DFT results

## alpha-Cs3Sb2Cl9 (space group P-3m1)
r2SCAN+rVV10 results
antimony electric field gradient (Vzz): -5.43 ×10²¹ V/m²
η of the EFG at Sb: 0.00
magnitude of the Sb quadrupole coupling constant: 71.3 MHz
highest ν_NQR(Sb): 21.4 MHz

## Mg3CoPt12 (space group P4/mmm, #123)
r²SCAN results
cobalt electric field gradient (Vzz): -2.46 ×10²¹ V/m²
η of the EFG at Co: 0.00
magnitude of the Co quadrupole coupling constant: 25.0 MHz
highest ν_NQR(Co): 5.36 MHz

## C22H24Cl2N2O4 (space group P-1, #2)
r2SCAN+rVV10 results
nitrogen electric field gradient (Vzz): 2.77 ×10²¹ V/m²
η of the EFG at N: 0.07
magnitude of the N quadrupole coupling constant: 1.37 MHz
highest ν_NQR(N): 1.05 MHz
chlorine electric field gradient (Vzz): 34.4 ×10²¹ V/m²
η of the EFG at Cl: 0.14

## Ni4ZnGa (space group C2/m, #12)
r²SCAN results
zinc electric field gradient (Vzz): 2.46 ×10²¹ V/m²
η of the EFG at Zn: 0.26
magnitude of the Zn quadrupole coupling constant: 7.25 MHz
highest ν_NQR(Zn): 2.15 MHz
gallium electric field gradient (Vzz): 4.13 ×10²¹ V/m²
η of the EFG at Ga: 0.31

## WPd2Au (space group R-3m, #166)
r²SCAN results
tungsten electric field gradient (Vzz): 7.95 ×10²¹ V/m²
η of the EFG at W: 0.00
palladium electric field gradient (Vzz): 5.60 ×10²¹ V/m²
η of the EFG at Pd: 0.00
magnitude of the Pd quadrupole coupling constant: 89.3 MHz
highest ν_NQR(Pd): 26.8 MHz

## C3H10Cd2N2Se2 (space group Cmc21)
r2SCAN+rVV10 results
selenium electric field gradient (Vzz): 3.39 ×10²¹ V/m²
η of the EFG at Se: 0.73

## Sr2La2O5 (space group Cmce, #64)
r²SCAN results
strontium electric field gradient (Vzz): -11.1 ×10²¹ V/m²
η of the EFG at Sr: 0.90
magnitude of the Sr quadrupole coupling constant: 82.2 MHz
highest ν_NQR(Sr): 12.8 MHz
lanthanum electric field gradient (Vzz): -4.52 ×10²¹ V/m²
η of the EFG at La: 0.02

## SrCaLa2Rh (space group P4/mmm, #123)
r²SCAN results
strontium electric field gradient (Vzz): -0.90 ×10²¹ V/m²
η of the EFG at Sr: 0.00
magnitude of the Sr quadrupole coupling constant: 6.62 MHz
highest ν_NQR(Sr): 1.10 MHz
calcium electric field gradient (Vzz): -5.89 ×10²¹ V/m²
η of the EFG at Ca: 0.00